formula, symmetry, theory, linear pressure coefficient of Eg [meV/GPa], calculated volumetric deformation potential of the energy gap [eV], "calculated direct band gap deformation potential ∂Eg,dir/∂ln V [eV]", "volume dependence of the magnetic moment, ∂ln m/∂ln V", bulk modulus B [GPa]
Rb2CuV2O4(PO4)2, P21/c, DFT-r2SCAN, 6.9, -0.27, 0.08, -0.01, 39.6